{"compound": "SrAlF₅", "space_group": "No. 15", "method": "r2SCAN", "Al 3p orbital occupancy per atom": 0.5, "Al 3p-band center vs. VBM (occupied states) [eV]": -3.00, "F 2p orbital occupancy per atom": 5.7, "F 2p-band center vs. VBM (occupied states) [eV]": -1.62}